Simulation summary

Ag<sub>2</sub>O<sub>3</sub> in No. 43 / r2SCANh / total magnetic moment: 0.00 μB/formula unit
1T-TaSe2 in P-3m1 / r2SCAN+rVV10 / total magnetic moment: 0.00 μB/formula unit
Fe<sub>2</sub>Na<sub>2</sub>OS<sub>2</sub> in No. 139 / r2SCAN+rVV10 / total magnetic moment: 0.00 μB/formula unit
Hf2WTe2 in I4/mmm / optB88-vdW / total magnetic moment: 0.00 μB/formula unit
InAlSnO4 in Pc / r2SCAN+rVV10 / total magnetic moment: 0.00 μB/formula unit
Heusler GaTiNi<sub>2</sub> in No. 225 / r2SCAN-L / total magnetic moment: 0.00 μB/formula unit
B2 AuTm / GGA-PBEsol (remark: 4f moments left out) / total magnetic moment: 0.00 μB/formula unit
NbEuO<sub>4</sub> in No. 166 / r²SCAN (remark: the magnetic order is undecided) / total magnetic moment: 6.0 μB/formula unit
Y<sub>2</sub>KSbTe<sub>2</sub> in No. 164 / r²SCAN / total magnetic moment: 0.00 μB/formula unit
Cs<sub>2</sub>GeTe<sub>3</sub> in No. 12 / r2SCAN+rVV10 / total magnetic moment: 0.00 μB/formula unit
Ni<sub>2</sub>MoSi<sub>2</sub> in No. 14 / r²SCAN / total magnetic moment: 0.00 μB/formula unit
Ti<sub>3</sub>Si in No. 221 / r²SCAN / total magnetic moment: 0.00 μB/formula unit
Ag6CoO4 in P63mc / r²SCAN (remark: another spin order may be lower) / total magnetic moment: 3.24 μB/formula unit
K<sub>2</sub>SiF<sub>6</sub> in No. 225 / r2SCAN+rVV10 / total magnetic moment: 0.00 μB/formula unit
IrBa<sub>3</sub>O<sub>5</sub> in No. 71 / r²SCAN / total magnetic moment: 0.00 μB/formula unit
TiK2F6 in P-3m1 / PBE0 / total magnetic moment: 0.00 μB/formula unit
Bi3VO7 in P-1 / r²SCAN / total magnetic moment: 0.00 μB/formula unit
NiCo<sub>2</sub>Cu in No. 187 / GGA-PBEsol (remark: another spin order may be lower) / total magnetic moment: 3.91 μB/formula unit
Na2BaSiO4 in I-42m / r²SCAN / total magnetic moment: 0.00 μB/formula unit
RbKBF<sub>5</sub> in No. 156 / GGA-PBEsol / total magnetic moment: 0.00 μB/formula unit
CoIr<sub>4</sub>Zr<sub>5</sub> in No. 123 / r2SCAN+SOC (remark: another spin order may be lower) / total magnetic moment: 1.12 μB/formula unit
Sn<sub>8</sub>Sr<sub>8</sub>HF<sub>31</sub> in No. 1 / r2SCAN+rVV10 / total magnetic moment: 0.00 μB/formula unit
Cu<sub>3</sub>LiI<sub>4</sub> in No. 215 / r2SCAN+rVV10 / total magnetic moment: 0.00 μB/formula unit
GaHfPd<sub>2</sub> in No. 225 / revPBE+D3 / total magnetic moment: 0.00 μB/formula unit
LiBe<sub>2</sub>BO<sub>3</sub>F<sub>2</sub> in No. 150 / r²SCAN / total magnetic moment: 0.00 μB/formula unit
SnNiCu<sub>2</sub>O<sub>4</sub> in No. 10 / r²SCAN (remark: other calculations of this phase find no net moment) / total magnetic moment: 2.0 μB/formula unit
MnCdSeTe in No. 160 / PBE+U (remark: not the ground state) / total magnetic moment: 5.0 μB/formula unit
EuSe2 in I4/mcm / RPBE / total magnetic moment: 7.0 μB/formula unit
PtNiFe<sub>2</sub>N in No. 123 / GGA-PBE / total magnetic moment: 6.26 μB/formula unit
BiGeTe<sub>3</sub> in No. 148 / r2SCAN+D4 / total magnetic moment: 0.00 μB/formula unit
BaCs<sub>2</sub>AsI in No. 129 / GGA-PBE / total magnetic moment: 0.00 μB/formula unit
FeNaO<sub>2</sub> in No. 227 / r²SCAN / total magnetic moment: 0.00 μB/formula unit